| Formula | Symmetry | System | Theory | Result |
|---|---|---|---|---|
| tetragonal GeNi₆S₂ | I4mm | - | r²SCAN | sulfur 3p occupation number per atom 4.6; occupied S 3p band center relative to the Fermi level -5.70 eV |
| orthorhombic Ge₄Nb₃Tb₂ | Pnma | - | r²SCAN | shortest Ge–Ge distance 2.61 Å; nearest-neighbour bond length d(Nb–Ge) 2.63 Å; nearest-neighbour bond length d(Tb–Ge) 2.86 Å |
| bixbyite O₃Y₂ | - | F-H pair (F_{O}–Hᵢ) | r²SCAN | metastable E(2+/+) - E_VBM 3.85 eV; metastable E(+/0) - E_VBM 0.82 eV |
| tetragonal AlV₅W₂ | I4/mmm | - | r²SCAN | λ_dip (reflectance) 550 nm; reflectivity at the bottom of the spectral dip 52 % |
| monoclinic PSbSnZn | Cc | - | r²SCAN+rVV10 | theoretical density 5.30 g/cm3; formation energy ΔEcp relative to the most competing phases 24 meV/atom; cohesive energy of the solid 3.01 eV/atom |
| Ba3Sc2ZrO9 | P-3m1 | - | GGA-PBEsol | minimum optical phonon frequency ω_min at the Γ point (imaginary modes negative) 81.90 cm^-1 |
| orthorhombic CrZn₅ | Cmmm | - | r²SCAN | total magnetic moment per atom 0.00 μB per atom |
| tetragonal Ca₂CuFeO₃Se | P4/nmm | (100) surface, 7.6 Å film | GGA-PBEsol | mean distance to the closest neighbouring atom 2.107 Å; slab thickness between the outermost nuclei 6.477 Å; shortest interatomic distance 1.843 Å |